Calculated properties

At the GGA-PBEsol level, Sr2Pb4TeSe5 (C2) shows a cell volume of 715.5 Å³ and a number of formula units Z of 2.